Simulation summary

bixbyite In2O3 (space group Ia-3, No. 206), hafnium substitutional on indium adjacent to an oxygen interstitial by DFT (r2SCAN) -> metastable (0/+) defect level above the top of the valence band 1.39 eV, metastable (−/0) defect level above the top of the valence band 1.11 eV
CuScS2 (space group P3m1), Sc on Cu's site, in the growth that favours it most by r²SCAN with HSE06 band edges (remark: further charges may be stable) -> defect formation energy ΔHD,q (q = +2, EF = EV) 0.24 eV